Calculated properties

At the r²SCAN level, cubic PtBa$_{4}$ (Pm$\bar{3}$m) shows a unscreened plasma energy of free electrons of 2.56 eV, a lowest plasmon of 6.20 eV, a plasmonic quality −ε1/ε2 at 633 nm of 0.53, a sunlight absorbed by an opaque piece of 49 %, a daylight through a 10 nm film of 51 % and a mean interband ε2 from 800 to 2500 nm of 21.
According to r²SCAN, tetragonal Al$_{4}$InZn$_{3}$Ba$_{2}$ (P$\bar{4}$m2) has a unscreened plasma energy of free electrons of 4.73 eV, a least unscreened plasma energy over polarisations of 3.69 eV, a lowest plasmon of 11.33 eV, a plasmonic quality −ε1/ε2 at 633 nm of 0.06, a sunlight absorbed by an opaque piece of 41 % and a daylight through a 10 nm film of 23 %.
At the r²SCAN level, tetragonal Ag$_{4}$Mg$_{4}$Ba (I4/m) shows a unscreened plasma energy of free electrons of 5.02 eV, a least unscreened plasma energy over polarisations of 4.53 eV, a lowest plasmon of 7.92 eV, a plasmonic quality −ε1/ε2 at 633 nm of 1.2, a sunlight absorbed by an opaque piece of 25 % and a daylight through a 10 nm film of 40 %.
According to r²SCAN, monoclinic InPt$_{2}$Ba$_{2}$ (C2/c) has a unscreened plasma energy of free electrons of 1.95 eV, a least unscreened plasma energy over polarisations of 1.58 eV, a plasmonic quality −ε1/ε2 at 633 nm of 0.19, a sunlight absorbed by an opaque piece of 47 %, a daylight through a 10 nm film of 35 % and a mean interband ε2 from 800 to 2500 nm of 33.
At the r²SCAN+rVV10 level, La2GaAs (Cmcm) shows a unscreened plasma energy of free electrons of 2.15 eV, a least unscreened plasma energy over polarisations of 0.68 eV, a lowest plasmon of 12.70 eV, a sunlight absorbed by an opaque piece of 59 %, a daylight through a 10 nm film of 33 % and a width of hyperbolic range of 0.00 eV.
At the r²SCAN level, orthorhombic Sn$_{7}$Co$_{2}$Y$_{3}$ (Cmmm) shows a unscreened plasma energy of free electrons of 3.55 eV, a least unscreened plasma energy over polarisations of 2.21 eV, a lowest plasmon of 14.23 eV, a sunlight absorbed by an opaque piece of 43 %, a daylight through a 10 nm film of 18 % and a width of hyperbolic range of 0.00 eV.
According to r²SCAN, monoclinic Zn$_{5}$Au$_{4}$Cu$_{2}$ (P2/m) has a unscreened plasma energy of free electrons of 6.86 eV, a least unscreened plasma energy over polarisations of 6.17 eV, a lowest plasmon of 11.04 eV, a plasmonic quality −ε1/ε2 at 633 nm of 0.52, a sunlight absorbed by an opaque piece of 26 % and a daylight through a 10 nm film of 24 %.
According to r²SCAN, trigonal Ga$_{2}$Cu$_{2}$ScLa (P$\bar{3}$m1) has a unscreened plasma energy of free electrons of 3.61 eV, a least unscreened plasma energy over polarisations of 3.27 eV, a lowest plasmon of 13.21 eV, a plasmonic quality −ε1/ε2 at 633 nm of 0.02, a sunlight absorbed by an opaque piece of 46 % and a daylight through a 10 nm film of 34 %.